Simulation summary

## tetragonal Tb₂Ge₂O₇
r2SCAN results
valence-band separation E_v1 − E_v2: 0.00 eV

## BaLa₂GeN₄ [#63]
r2SCAN results
valence-band separation E_v1 − E_v2: 0.00 eV

## Rb₂KSbS₄ [#121]
r2SCAN+rVV10 results
valence-band separation E_v1 − E_v2: 0.00 eV

## C₁₃H₁₇N₃OS [#2]
r2SCAN+rVV10 results
valence-band separation E_v1 − E_v2: 0.16 eV

## epsilon-GaSe
r2SCAN+rVV10 results
valence-band separation E_v1 − E_v2: 1.10 eV

## C9H11BO4 [P-1]
r2SCAN+rVV10 results
valence-band separation E_v1 − E_v2: 0.01 eV

## C₆H₂₀BGaO [#2]
r2SCAN+rVV10 results
valence-band separation E_v1 − E_v2: 0.00 eV

## LiAs [P21/c]
r2SCAN results
valence-band separation E_v1 − E_v2: 0.00 eV

## Ba₄SrO₅ [#87]
r2SCAN results
valence-band separation E_v1 − E_v2: 0.06 eV

## Na₃SmBr₆ [#148]
r2SCAN+rVV10 results
valence-band separation E_v1 − E_v2: 0.00 eV

## Ca₂LaTaO₆ [#148]
r2SCAN results
valence-band separation E_v1 − E_v2: 0.07 eV

## C₁₁H₁₂NO₅P [#4]
r2SCAN+rVV10 results
valence-band separation E_v1 − E_v2: 0.00 eV